Computed values

Formula; Space group; System; Functional; Result
La2O3(110) (Ia-3) with a CaF2(110) (Fm-3m) overlayer; -; -; r²SCAN+rVV10 with HSE06 band edges; "band offset VBM(CaF2) − VBM(La2O3) -3.01 eV; band offset CBM(CaF2) − CBM(La2O3) 1.57 eV"
CrIr; P-6m2; Pd substituting for Ir, 1 in 18; HSE06; electronic density of states near the Fermi level (within about 0.4 eV) 0.690 states/eV per atom